DFT results

1. AuIn2 [Fm-3m]: r²SCAN vibrational entropy (50 K) 27.6 J/(mol K), vibrational entropy (100 K) 65.1 J/(mol K), vibrational entropy (200 K) 112.2 J/(mol K), vibrational entropy (298 K) 141.3 J/(mol K), vibrational entropy (600 K) 193.2 J/(mol K), vibrational entropy (1000 K) 231.3 J/(mol K)
2. monoclinic Ti2V4In3N3 [C2/c]: r²SCAN energy above hull 67 meV/atom, cohesive energy 5.04 eV/atom, states at Fermi level 0.35 per eV per atom, unenhanced Sommerfeld coefficient 10.0 mJ/(mol K²), density 6.88 g/cm³
3. LaSc3Pt2 [Pmc21]: r²SCAN energy above hull 24 meV/atom, cohesive energy 5.56 eV/atom, states at Fermi level 0.59 per eV per atom, unenhanced Sommerfeld coefficient 8.28 mJ/(mol K²), density 8.20 g/cm³, formation energy with spin-orbit coupling -0.990 eV/atom
4. tetragonal PrIr2Ge2 [P4/nmm]: r²SCAN (remark: 4f levels left out) energy above hull 0.0 meV/atom, states at Fermi level 0.51 per eV per atom, unenhanced Sommerfeld coefficient 5.95 mJ/(mol K²), density 12.08 g/cm³, formation energy with spin-orbit coupling -0.842 eV/atom
5. orthorhombic Ba3PtSe2 [Immm]: r²SCAN+rVV10 vibrational entropy (50 K) 57.6 J/(mol K), vibrational entropy (100 K) 135.6 J/(mol K), vibrational entropy (200 K) 231.0 J/(mol K), vibrational entropy (298 K) 289.2 J/(mol K), vibrational entropy (600 K) 393.0 J/(mol K), vibrational entropy (1000 K) 469.2 J/(mol K)
6. tetragonal La2GaBi4 [P-4m2]: r²SCAN+rVV10 energy above hull 37 meV/atom, cohesive energy 3.84 eV/atom, states at Fermi level 0.30 per eV per atom, unenhanced Sommerfeld coefficient 4.90 mJ/(mol K²), density 9.08 g/cm³, formation energy with spin-orbit coupling -0.725 eV/atom
7. hexagonal Sc4GeSiC2 [P-6m2]: r²SCAN energy above hull 78 meV/atom, cohesive energy 5.68 eV/atom, states at Fermi level 0.17 per eV per atom, unenhanced Sommerfeld coefficient 3.20 mJ/(mol K²), density 3.83 g/cm³
8. orthorhombic Eu2Re2O7 [Ima2]: r²SCAN energy above hull 61 meV/atom, cohesive energy 5.95 eV/atom, states at Fermi level 0.75 per eV per atom, unenhanced Sommerfeld coefficient 19.4 mJ/(mol K²), density 9.20 g/cm³, formation energy with spin-orbit coupling -2.368 eV/atom